Formula; Symmetry; Functional; Result
Fe2BaNaF9; No. 14; r²SCAN+U; "Néel temperature 19 K; mean-field ordering temperature 162 K; Curie-Weiss temperature θ_CW -167 K"
CrSr2O3Cl; No. 129; r²SCAN+U; "Néel temperature 16 K; mean-field ordering temperature 41 K; Curie-Weiss temperature θ_CW -59 K; magnon energy bandwidth 7.4 meV; maximum spin-wave velocity 2.9 km s⁻¹"
Gd2GeCl2; No. 164; r²SCAN+rVV10; "Néel temperature 16 K; mean-field ordering temperature 36 K; Curie-Weiss temperature θ_CW -73 K; magnon energy bandwidth 3.9 meV; maximum spin-wave velocity 2.0 km s⁻¹"
MoTl2Cl2F4; No. 12; r²SCAN+U; "Néel temperature 1.3 K; mean-field ordering temperature 1.9 K; Curie-Weiss temperature θ_CW -1.2 K; magnon energy bandwidth 0.65 meV; maximum spin-wave velocity 0.37 km s⁻¹; slowest magnon speed 0.14 km s⁻¹"